Calculated properties

crystal	symmetry	case	functional	result
Rh$_3$TaGe$_3$	Pnma	-	PET-MAD, harmonic, on a structure that the potential relaxed and DFT didn't	ratio of the lowest phonon gap's upper edge to its lower (1 if there is no gap) by a learned potential 1; zero-point energy by a learned potential 29.9 meV per atom; vibrational entropy at 298 K by a learned potential 240.1 J/(mol K)
Fe$_2$SrNa$_2$KP$_3$O$_{12}$	C2/c	-	a learned potential, harmonic, on a structure that the potential relaxed and DFT didn't	ratio of the lowest phonon gap's upper edge to its lower (1 if there is no gap) by a learned potential 1.24; zero-point energy by a learned potential 78.1 meV per atom; vibrational entropy at 298 K by a learned potential 439 J/(mol K)
Ru7IrB16	Imm2	-	a learned potential, harmonic, on a structure that the potential relaxed and DFT didn't	ratio of the lowest phonon gap's upper edge to its lower (1 if there is no gap) by a learned potential 1.45; zero-point energy by a learned potential 87.6 meV per atom; vibrational entropy at 298 K by a learned potential 324 J/(mol K)
Sc5Ge3	P63/mcm	element: Sc	a learned potential, harmonic, on a structure that the potential relaxed and DFT didn't	ratio of the lowest phonon gap's upper edge to its lower (1 if there is no gap) by a learned potential 1; zero-point energy by a learned potential 34.8 meV per atom; vibrational entropy at 298 K by a learned potential 240.0 J/(mol K); mean frequency of Sc's vibrations by a learned potential 202 cm⁻¹; root-mean-square displacement of Sc along one axis at 298 K by a learned potential 0.078 Å